Computed values

Ca2ZnP2 (Cmc21, No. 36)
functional: r²SCAN
spontaneous polarisation: 13.4 μC/cm²
upper limit of the energy barrier to polarisation reversal: 68.5 meV atom⁻¹
upper bound to the double-well depth of the polar distortion: 68.5 meV atom⁻¹
intrinsic coercive field Ec (upper bound): 54.4 MV/cm
E_nonpolar − E_polar: 68.5 meV atom⁻¹

SrBi2TiO6 (R3, No. 146)
functional: r²SCAN
spontaneous polarisation: 109 μC/cm²
upper limit of the energy barrier to polarisation reversal: 119 meV atom⁻¹
upper bound to the double-well depth of the polar distortion: -9.9 meV atom⁻¹
intrinsic coercive field Ec (upper bound): 46.0 MV/cm
E_nonpolar − E_polar: -9.9 meV atom⁻¹